Simulation summary

Compound  Space group  Case  Method  Remark  Result
SrCu₂In₂  I4/mmm  -  HSE06  -  density of states within about 0.2 eV of the Fermi level 0.413 states/eV per atom
Sr₄CeTh₃P₈  R-3m  -  r2SCAN+SOC  -  valence spin splitting 0.00 meV; valence spin splitting coefficient α 0.00 eV Å; conduction spin splitting 0.00 meV; conduction spin splitting coefficient α 0.00 eV Å
TiCo₂Pt  P4/mmm  -1.5% biaxial strain in the (001) plane  EAM (force field)  doubtful: it relaxed to a cell whose proportions differ from the given one's by over 8%  lowest optical phonon at the zone centre (negative if imaginary) 138.6 cm⁻¹
YPSe3S  P-1  at 600 K  r2SCAN+rVV10  -  median free path (heat carriers) 14 nm; median speed (heat carriers) 1.7 km/s; median lifetime (heat carriers) 6.8 ps
C₁₆H₂₀MnN₈O₆  P-1  -  r2SCAN+rVV10  -  nearest neighbours (Mn–O) 2.10 Å
inverse spinel magnesium gallium oxide  Imma  Fe incorporated on the Mg sublattice, in the growth that favours it most  r2SCAN with HSE06 band edges  -  formation energy with Fermi level at valence band top (charge +3) -4.46 eV; formation energy with Fermi level at valence band top (charge +2) -4.23 eV; formation energy with Fermi level at valence band top (charge +1) -2.98 eV
TiTa3B4  Pmm2  -  r2SCAN  -  formation energy -0.91 eV per atom
interface between ScGa₃ and c-BN (001)  -  -  r2SCAN  -  interface energy 3.03 J/m²
3C-carborundum  -  Cu interstitial, in the growth that favours it most  r2SCAN with HSE06 band edges  -  formation energy with Fermi level at valence band top (charge +1) 3.15 eV; formation energy with Fermi level at valence band top (charge 0) 5.33 eV
CuAl2-type dimanganese boride  -  -  r2SCAN  -  shear modulus 175 GPa; Young's modulus 414 GPa
Gd₃Ir  Pnma  -  r2SCAN  -  resistivity times mean free path along worst axis 41.4 ×10⁻¹⁶ Ω m²; spin polarisation of current -2 %
face-centered cubic Ag (111)/hexagonal BN (0001)  -  -  r2SCAN+rVV10 with HSE06 band edges  this method failed a lab check: a barrier's change between two metals on one substrate  electron barrier 2.54 eV; hole barrier 2.98 eV
A15 V₃Co  -  -  r2SCAN  -  elastic constant (C11) 442 GPa; elastic constant (C12) 122 GPa; elastic constant (C44) 99.0 GPa
BaPr₂PdO₅  P4/mbm  -  r2SCAN  -  elastic constant (C11) 200 GPa; elastic constant (C12) 102 GPa; elastic constant (C13) 82.1 GPa; elastic constant (C33) 246 GPa; elastic constant (C44) 47.6 GPa; elastic constant (C66) 74.5 GPa
Ba₂PdH₂S₁₀O₃₄  P-1  -  r2SCAN+SOC  -  valence spin splitting 0.00 meV; valence spin splitting coefficient α 0.00 eV Å; conduction spin splitting 0.00 meV; conduction spin splitting coefficient α 0.00 eV Å
Sc₈MnAl₂  Immm  -  r2SCAN  -  states at the Fermi level per eV per atom of its element (Sc 3d) 0.84; states at the Fermi level per eV per atom of its element (Mn 3d) 0.43; states at the Fermi level per eV per atom of its element (Al 3p) 0.19